First-principles data

Compound  Symmetry  System  Functional  Result
MgCo10Zn4Si5  P4/mmm  -  r2SCAN  density 7.62 g/cm³; energy above competing phases 19 meV/atom; cohesive energy 4.17 eV/atom; states at Fermi level 0.25 per eV per atom
AgIn$_{2}$Sc  Fm$\bar{3}$m, no. 225  -  LDA  bulk modulus 84 GPa
CaLi$_{2}$PaS$_{4}$  I$\bar{4}$m2, no. 119  -  r2SCAN  mean Bader basin volume (Li) 4.1 Å³; mean Bader basin volume (Ca) 12.8 Å³; mean Bader basin volume (Pa) 19.9 Å³; mean Bader basin volume (S) 32.5 Å³
EuO$_{6}$RhSr$_{3}$ (11$\bar{2}$0)  R$\bar{3}$c, no. 167  terminated by 2 Sr over 2 O, from the bulk band edges  r2SCAN  surface electron affinity 2.5 eV